Computed values

When GaInS2Se2Zn in P1, no. 1 is calculated with DFT-r2SCAN (remark: without LO-TO splitting), the highest zone-center phonon frequency is 338 cm⁻¹.
We ran r2SCAN+rVV10 shifted to the HSE06 gap on C2H4N4 in Cc, no. 9 and found that its refractive index at long wavelengths is 1.65, its electronic permittivity is 2.72, its refractive index at 589 nm is 1.67, its birefringence at long wavelengths is 0.290, its birefringence at 589 nm is 0.305 and its Abbe number is 47.
When F on O's site in La2Ti2O7 in P21 (site 2a at 0.4 0.76 0.06) is calculated with DFT-HSE06 (remark: further charges may be stable), the zero phonon line (hole capture at charge 0) is 4.01 eV, the relaxation energy (hole capture at charge 0) is 1.02 eV, the mean phonon energy (hole capture at charge 0) is 80 meV, the lower bound on the Huang Rhys factor (hole capture at charge 0) is 12.8, the classical barrier to nonradiative capture (hole capture at charge 0) is 2.18 eV and the emission peak if radiative (hole capture at charge 0) is 2.99 eV.
When BaCdSe4Si in Ama2, no. 40 is calculated with r2SCAN+rVV10, the electron mass (along c) is 0.48 m_e, the electron mass (along a) is 0.50 m_e and the electron mass (along b) is 0.59 m_e.
When Br2Cl2PbSr in P-4m2, no. 115 is calculated with DFT-r2SCAN, the mean electron effective mass is 0.48 electron masses.
When TlSr2TaO6 in P21/c is calculated with DFT-r2SCAN, the hole mass (along b) is 1.7 m_e, the hole mass (along a) is 1.7 m_e and the hole mass (normal to the ab plane) is 3.3 m_e.
When C36H30Ge2O2 in P-1, no. 2 is calculated with r2SCAN+rVV10, the energy above hull is 232 meV/atom, the cohesive energy is 5.15 eV/atom and the density is 1.46 g/cm³.
We ran DFT-r2SCAN on YPd4Al3 in R-3m and found that its colour CIELAB (L*) is 85, its colour CIELAB (a*) is 2, its colour CIELAB (b*) is 19 and its colour CIELAB (C*) is 19.
When FeO4Sb2 in P42/mbc, no. 135 is calculated with HSEsol, the calculated least direct gap is 1.69 eV.
When As6Mn4S3 in R3m, no. 160 is calculated with DFT-r2SCAN, the shear modulus is 27.1 GPa, the Young's modulus is 68.8 GPa, the Poisson ratio is 0.27, the density is 4.98 g/cm³, the hydrostatic bulk modulus is 49.8 GPa and the universal anisotropy index is 0.29.
When CsSb2Te2Y3 in R-3m, no. 166 is calculated with r2SCAN+rVV10, the density is 5.48 g/cm³, the energy above competing phases is 10 meV/atom and the cohesive energy is 4.58 eV/atom.
We ran DFT-r2SCAN on Ca6Pd2Si in P-62m, no. 189 and found that its absorption of a small sphere in water (400 to 700 nm) is 27 μm²/μm³ and its absorption of a small sphere in water (700 to 1350 nm) is 8.9 μm²/μm³.
We ran DFT-r2SCAN on Ba2F8Po in Imm2, no. 44 and found that its energy above hull is 5 meV/atom, its cohesive energy is 4.60 eV/atom, its density is 6.32 g/cm³ and its formation energy with spin-orbit coupling is -3.321 eV/atom.
We ran r2SCAN shifted to the HSE06 gap on CaTeO3 in P21 and found that its onset of direct absorption at 1 per μm is 4.70 eV, its calculated onset above band gap is 0.28 eV, its onset of direct absorption at 10 per μm is 4.95 eV, its direct absorption at 589 nm is 0.00 per μm and its efficiency of an ideal solar cell 0.5 μm thick by direct absorption is 0.0 %.
When NiTe6Ti3 in R-3, no. 148 is calculated with DFT-PBEsol (remark: without LO-TO splitting), the highest zone-center phonon frequency is 273 cm⁻¹.
When K2Na3P3Si in Pnma, no. 62 is calculated with r2SCAN+rVV10 shifted to the HSE06 gap, the calculated onset above band gap is 0.33 eV, the onset of direct absorption at 10 per μm is 2.60 eV, the direct absorption at 589 nm is 1.5 per μm and the efficiency of an ideal solar cell 0.5 μm thick by direct absorption is 19.8 %.
When AlO3Si in P-31m, no. 162 is calculated with DFT-r2SCAN, the mean electron effective mass is 3.10 electron masses.
We ran r2SCAN+U shifted to the HSE06 gap on Fe3H6KO14S2 in R-3m, no. 166 and found that its refractive index at 589 nm (across c) is 1.82 and its refractive index at 589 nm (along c) is 1.75. When Fe3H6KO14S2 (R-3m) is measured, the refractive index is 1.82 (jarosite, at 589 nm, in the basal plane) and the refractive index is 1.715 (jarosite, single crystal, at 589 nm, along c, 298 K).
When As2BaNiRu in I-4m2, no. 119 is calculated with DFT-HSE06, the sizes of the largest moments within atomic spheres (Ni) is 0.52 μB and the sizes of the largest moments within atomic spheres (Ru) is 0.19 μB.
We ran r2SCAN+rVV10 on Ag2CdSSe3Sn in Pc, no. 7 and found that its volume is 26.7 Å³ per atom.
When a (2-1-12)-oriented surface of O6SnSrTe in P312, no. 149 (top layer O, then O and SrSnTeO2) is calculated with DFT-r2SCAN, the outer atoms move out from slab middle (O) is 0.20 Å.
When InPd4Ta in C2/m, no. 12 is calculated with DFT-r2SCAN, the elastic constant (C44) is 77.9 GPa, the elastic constant (C55) is 55.0 GPa, the elastic constant (C66) is 58.1 GPa, the elastic constant (C15) is -13.6 GPa, the elastic constant (C25) is -20.0 GPa and the elastic constant (C35) is 22.9 GPa.
We ran r2SCAN+rVV10 on HfF4·3H2O in P21/c, no. 14 and found that its energy above hull is 0.0 meV/atom, its cohesive energy is 4.51 eV/atom, its density is 4.05 g/cm³ and its formation energy with spin-orbit coupling is -2.169 eV/atom.
When C13H15ClN2O in P21 is calculated with DFT-HSE06, the calculated band gap is 3.47 eV.
We ran DFT-r2SCAN on Cu2O5Y2 in Pna21, no. 33 and found that its mean Bader charge (Y) is 2.24 e, its mean Bader charge (Cu) is 1.10 e and its mean Bader charge (O) is -1.34 e.
We ran r2SCAN+rVV10 on the MoN (10−11)–Ir (111) interface and found that its spacing is 1.99 Å.
We ran DFT-PBEsol on ordered MgSe0.75Te0.25 in Cm, no. 8 and found that its lowest optical phonon at the zone centre (negative if imaginary) is 44.47 cm⁻¹, its mean electronic relative permittivity is 5.006 and its long-wavelength refractive index (mean over directions) is 2.237.
When Zr3Ni20B6 in Fm-3m is calculated with DFT-r2SCAN, the wavelength (dip in reflectance) is 400 nm and the reflectance (dip in reflectance) is 48 %.
We ran r2SCAN+rVV10 with HSE06 band edges on an antimony-on-sulfur antisite defect (Sb(S)) in antimony thiophosphate (SbPS4) in P-1, no. 2 (atomic position 2i: 0.2, 0.87, 0.75) and found that its unpaired electrons (charge +1) is 0.00, its unpaired electrons (charge 0) is 1 and its unpaired electrons (charge -1) is 0.00.
When a (11-20)-oriented surface of barium silicofluoride (BaSiF6) in R-3m, no. 166 (top layer 2 F, then BaSiF2, from the bulk band edges) is calculated with DFT-HSE06, the surface ionization energy is 10.45 eV.
We ran r2SCAN+rVV10 on Sb4ScTi3 in P-3m1, no. 164 and found that its volume is 22.6 Å³ per atom.
We ran BLYP on rock-salt rubidium chloride in Fm-3m, no. 225 and found that its bulk modulus is 13 GPa. As measured, RbCl (Fm-3m) has a bulk modulus of 15.6 GPa (NaCl structure, 298 K, adiabatic).